Computed values

According to WC, TiRhCoCd in F-43m has a density of states within about 0.2 eV of the Fermi energy of 0.310 states/eV per atom and an average band velocity magnitude at EF of 3.314 10⁵ m/s.

At the r²SCAN+rVV10 level, the (0001) facet of Li2ThAs2 in P-3m1 shows a γ_surf of 0.46 J/m².

According to r2SCAN, the (001) facet of TaSi2 in I4/mmm (terminated by Si over Ta) has a γ_surf of 1.94 J/m².

At the r²SCAN+U level, Cr2VO5 in I41/amd (at T = 300 K) shows a median group velocity of heat-carrying phonons along the direction of highest thermal conductivity of 3.3 km/s and a median phonon lifetime (heat-carrying modes, κ_max direction) of 7.7 ps.